DFT results

At the r²SCAN, harmonic level, intermetallic Pt₂Al₃ [P-3m1, trigonal] shows an ω_upper/ω_lower of the lowest phonon gap (r2SCAN, 1 if none) of 1.06, a phonon zero-point energy computed with the r2SCAN functional of 39.4 meV/atom and a vibrational entropy S_vib at 298 K (r2SCAN) of 145.0 J/(mol K).
At the r²SCAN, harmonic level, rock-salt ScSe [Fm-3m] shows an ω_upper/ω_lower of the lowest phonon gap (r2SCAN, 1 if none) of 1, a phonon zero-point energy computed with the r2SCAN functional of 28.6 meV/atom and a vibrational entropy S_vib at 298 K (r2SCAN) of 70.8 J/(mol K).